Computed values

Compound & Space group & Theory & Remark & Result \\
\hline
La3Mg7Pd4 & C2/m, #12 & DFT (r2SCAN) & - & unit cell volume 636.4 Å³; number of formula units Z 2; volume per atom 22.73 Å³ \\
KLiSnS2 & C2/m, #12 & PBEsol+D3 & - & unit cell volume 490.3 Å³; number of formula units Z 4; volume per atom 24.51 Å³ \\
SmCoSi & P4/nmm, #129 & DFT (r2SCAN) & - & unit cell volume (6 atoms) 110.2 Å³ \\
α-Sn & Fd-3m & RPBE & - & unit cell volume (8 atoms) 303.6 Å³ \\
CoPtAl5 & Cm, #8 & DFT (PBEsol) & - & unit cell volume 199.2 Å³; number of atoms in the cell 14 \\
L21 MgNi2Sb & - & DFT (LDA) & - & unit cell volume 221.2 Å³; number of atoms in the cell 16 \\
PdSe & P42/mbc & r²SCAN0 & - & unit cell volume (48 atoms) 946.6 Å³ \\
Mn2V3O8 & C2/m, #12 & r²SCAN+U & - & unit cell volume (Z = 2) 286.5 Å³ \\
VOCl (vanadium(III) oxychloride) & Pmmn, #59 & revTPSS & it relaxed far from the starting structure & unit cell volume (6 atoms) 118.5 Å³; volume per atom 19.75 Å³ \\
CoPd3 & Pm-3m, #221 & DFT (r2SCAN) & - & unit cell volume 56.96 Å³; number of atoms in the cell 4 \\
Hg2GeSiAs4 & P1 & PET-OMat-S (machine-learned potential) & - & unit cell volume (16 atoms) 419.8 Å³ \\
CsF (cesium fluoride) & P6_3/mmc, #194 & PBE+SOC & - & unit cell volume 133.3 Å³; number of formula units Z 2; volume per atom 33.32 Å³ \\
CuBi & P21/c & optB86b-vdW & - & unit cell volume 365.8 Å³; number of formula units Z 8 \\
monoclinic erbium oxyhydroxide & - & r²SCAN+rVV10 & - & unit cell volume (8 atoms) 83.68 Å³; volume per atom 10.46 Å³ \\
La4Al3FeO12 & Im-3m & SevenNet-0 (machine-learned potential) & - & unit cell volume 455.4 Å³; number of formula units Z 2 \\
Sc7VO12 & C2/c, #15 & hybrid DFT (HSE06) & - & unit cell volume 932.8 Å³; number of atoms in the cell 80 \\
NaCl (sodium chloride) & - & PBEsol+SOC & - & unit cell volume (8 atoms) 176.0 Å³ \\
Na2TiF6 (sodium hexafluorotitanate) & P-31m, #162 & rMS-RPBEl & - & unit cell volume 127.5 Å³; number of atoms in the cell 9 \\
Ca5Si6O17·6H2O & Cm, #8 & r²SCAN+rVV10 & - & unit cell volume 928.3 Å³; number of formula units Z 2 \\
Au5Ag6Ga & Immm & DFT (PBEsol) & - & unit cell volume (24 atoms) 400.5 Å³ \\
MnSn3 & P-1 & DFT (r2SCAN) & - & unit cell volume (8 atoms) 193.5 Å³ \\
CuMg8Zn6AlTe16 & I-42m, #121 & DFT (r2SCAN) & - & unit cell volume (64 atoms) 1987 Å³; volume per atom 31.04 Å³ \\
NiSnBi2O8 & C2/m, #12 & PET-OMat-S (machine-learned potential) & - & unit cell volume 327.2 Å³; number of formula units Z 2 \\
TiCu3 & Fm-3m & DFT (r2SCAN) & - & unit cell volume (16 atoms) 202.5 Å³; volume per atom 12.66 Å³ \\
CaZnOS (calcium zinc oxysulfide) & P6_3mc, #186 & DFT (r2SCAN) & - & unit cell volume 138.7 Å³; number of formula units Z 2; volume per atom 17.34 Å³ \\
GaPSSe3 & P1 & hybrid DFT (HSE06) & - & unit cell volume 157.3 Å³; number of atoms in the cell 6 \\
ZrTiPd & Amm2, #38 & DFT (r2SCAN) & - & unit cell volume 433.9 Å³; number of formula units Z 8 \\
Ta3V3B8 & Cm & DFT (r2SCAN) & - & unit cell volume (Z = 2) 264.8 Å³ \\
TaSbSe5 & I4mm & DFT (PBEsol) & - & unit cell volume 624.7 Å³; number of formula units Z 2 \\
KHI2 & I4/mcm & rSCAN & - & unit cell volume 559.4 Å³; number of formula units Z 4; volume per atom 34.96 Å³ \\
rutile ruthenium dioxide & - & DFT (PBE) & - & unit cell volume (6 atoms) 63.89 Å³; volume per atom 10.65 Å³ \\
AlB3As4 & Imm2 & GFN1-xTB (tight binding) & - & unit cell volume (Z = 4) 486.0 Å³ \\